At the PET-OMAD-S (machine-learned potential) level, Pb3ZnSe2Te2 (Amm2, No. 38) shows a lowest Γ-point phonon frequency excluding acoustic modes (imaginary reported as negative) of 25.35 1/cm.
According to HSE06 with r2SCAN's spin-orbit shift, monolayer SnO stacked on monolayer antimonene has a calculated band gap Eg of antimonene of 1.47 eV and a calculated band gap Eg of SnO of 3.96 eV.